DFT results

r2SCAN meta-GGA predicts that Zr3AuN in Pm-3m has a shear modulus of 81.7 GPa, a Young's modulus of 211 GPa, a Poisson ratio of 0.29, a density of 9.16 g/cm³, a hydrostatic bulk modulus of 170 GPa and a universal anisotropy index of 0.32.
r2SCAN meta-GGA gives Na3Hg2F8 in C2/m, #12 a magnetisation of 0.063 T and a spin polarisation at Fermi level of -100 %.
r2SCAN+U predicts that the (100) surface of CaTi2O4 in Cmcm, #63 (outermost layer CaTi2O4, subsurface CaTi2O4) has a highest filled level of the slab below the vacuum of 3.05 eV and a tensile surface stress averaged over directions of -0.2 N/m.
r2SCAN meta-GGA gives BaVTeO6 in P-31c, #163 an electrons per atom (filled shells, Te 5p) of 1.2, a band centre from the valence band top (filled shells, Te 5p) of -6.85 eV, an electrons per atom (filled shells, O 2p) of 5.0 and a band centre from the valence band top (filled shells, O 2p) of -3.97 eV.
DFT (PBEsol) gives LaIrAl3 in I4mm an energy of formation of -0.65 eV/atom.
r2SCAN meta-GGA gives Ca2RhPdSn4 in Amm2, #38 an interband ε2 (3 eV) of 13 and an interband ε2 (5 eV) of 7.5.
r2SCAN meta-GGA gives ordered Hf0.5Zr0.5N in R-3m, #166 a resistivity times mean free path along worst axis of 9.07 ×10⁻¹⁶ Ω m².
HSE06 hybrid DFT predicts that C9H9ClO3 in P2_1, #4 has a computed band gap of 4.30 eV.